Simulation summary

Ca2Pt3CuSi4 (space group P-4m2)
functional: PBEsol + spin-orbit coupling
Drude plasma frequency: 4.5 eV
Fermi-surface rms of the electron group velocity: 0.59 ×10⁶ m/s
spin-summed density of states at the Fermi energy: 0.38 per eV per atom
electron-phonon coupling parameter λ_ep: 0.52
transport EPC parameter: 0.55
phonon energy at 50% of the integrated transport EPC strength λ_tr: 10 meV